First-principles data

Sc(IO₃)₃ (space group No. 148) by r²SCAN+rVV10 -> volumetric mass density 4.99 g/cm^3, energy above the lowest-energy combination of other phases -79 meV per atom, cohesive energy E_c 3.70 eV atom⁻¹
Rb₂Cu₂ZrS₄ (space group No. 12) by hybrid DFT (HSE06) -> volume per atom 22.2 Å^3/atom
HfZrB₂ (space group No. 123) by DFT-PBEsol -> lowest optical-branch frequency at the BZ center (negative for an imaginary mode) 142.0 cm-1, ab-plane electron-phonon resistivity at 300 K 9.567 μΩ cm, phonon-induced electrical resistivity in the c direction at 300 K 9.598 μΩ cm, e-ph coupling constant 0.443, electronic mean free path at T = 300 K 7.819 nm
Mg₃STe₂ (space group No. 119) by DFT-PBEsol -> lowest optical-branch frequency at the BZ center (negative for an imaginary mode) 45.42 cm-1, one-third of the trace of the high-frequency dielectric tensor 5.294, directionally averaged lattice thermal conductivity κ_L at 300 K 5.870 W/mK, phonon thermal conductivity perpendicular to the c-axis at 300 K 6.940 W/mK, orientation-averaged phonon thermal conductivity at 300 K for isotopically pure material 6.049 W/mK, orientationally averaged refractive index in the long-wavelength limit 2.301
ZrTiN (space group No. 31) by PET-OMat-S (machine-learned potential) -> volume per atom 14.3 Å^3/atom
C15 ZrMo₂ by DFT-PBEsol -> bulk resistivity at room temperature 12.8 μΩ cm
AlCl₃F₆ (space group No. 148) by DFT (r2SCAN) -> principal EFG component V_zz at Cl 84.79 10²¹ V/m², EFG asymmetry parameter η at Cl 0.00, ³⁵Cl nuclear quadrupole resonance frequency 83.75 MHz, magnitude of the quadrupole coupling constant (QCC) of ³⁵Cl 167.51 MHz
MoRuSi (space group No. 216) by DFT-PBEsol -> bulk modulus B_0 229 GPa
MgCdSn₂O₆ (space group No. 146), at 4 GPa by DFT-PBE -> lowest optical-branch frequency at the BZ center (negative for an imaginary mode) 115.8 cm-1, one-third of the trace of the high-frequency dielectric tensor 4.348, orientationally averaged refractive index in the long-wavelength limit 2.085
NiCr₂Se₂S₂ (space group No. 12) by r²SCAN+rVV10 -> largest site-resolved magnetic moment 2.78 μB, magnetisation μ_0M 0.00 T, FM stabilisation energy against the most favourable competing order -57 meV per magnetic atom
Sr₃Lu₂O₆ (space group No. 167) by DFT (r2SCAN) -> volume per atom 15.4 Å^3/atom
CdI2-type TiBr2 (space group P-3m1) by HSE06+D3 -> calculated E_g 2.38 eV
BaMg₃PbBiF (space group No. 129) by DFT (r2SCAN) -> volumetric mass density 5.73 g/cm^3, energy above the lowest-energy combination of other phases 18 meV per atom, cohesive energy E_c 3.15 eV atom⁻¹
RbAgScF₆ (space group No. 74) by r²SCAN+rVV10 -> volumetric mass density 3.82 g/cm^3, energy above the lowest-energy combination of other phases 82 meV per atom, cohesive energy E_c 4.51 eV atom⁻¹
Ni₃InGaS₂ (space group No. 166) by DFT (r2SCAN) -> E_form -0.44 eV atom⁻¹
AlB2-type LuB₂ by MS2 -> calculated E_g 0.00 eV
CsAsO₂ (space group No. 19) by r²SCAN+rVV10 -> volume per atom 23.2 Å^3/atom
cubic BAs, +3% biaxial strain in the (001) plane by WC -> hole effective mass m_h* harmonically averaged over directions 0.211 mₑ
Ni₂Fe₅RuO₁₂ (space group No. 155) by r²SCAN+U -> largest site-resolved magnetic moment 3.90 μB, magnetisation μ_0M 0.00 T, FM stabilisation energy against the most favourable competing order -161.6 meV per magnetic atom
TaNiAs (space group Pnma) by DFT (r2SCAN) -> E_form -0.45 eV atom⁻¹
SrPt₃Ga₂ (space group No. 191) by DFT (r2SCAN) -> volumetric mass density 12.24 g/cm^3, cohesive energy E_c 5.03 eV atom⁻¹, electronic density of states at the Fermi level N(E_F) 0.21 per eV per atom
BeTe (space group F-43m), -1% uniaxial strain along [111] by CHGNet 0.3.0+D3(BJ) (machine-learned potential) -> E_strained − E_unstrained 0.730 meV per atom, uniaxial tensile stress (negative in compression) -0.958 GPa
LiLa₂O₂(PO₄) (space group No. 13) by r²SCAN+rVV10 -> volume per atom 13.3 Å^3/atom
YGa₂ (space group No. 191), +3.6% biaxial strain in the (0001) plane, other dimensions held by PET-OMAD-S (machine-learned potential) -> lowest optical-branch frequency at the BZ center (negative for an imaginary mode) -27.53 cm-1